At the r2SCAN, with independent particles level, YAgIn2 [I4/mmm] (gap: HSE06) shows a film thickness required to reach an optical density of 3 at 193 nm of 60 nm, a film n at 193 nm of 0.91 and a thin-film extinction coefficient (k) at λ = 193 nm of 1.90.
According to r2SCAN, with independent particles, hexagonal TiNbAlC [P63mc] (gap: HSE06) has a film thickness required to reach an optical density of 3 at 193 nm of 42 nm, a film n at 193 nm of 1.90 and a thin-film extinction coefficient (k) at λ = 193 nm of 2.49.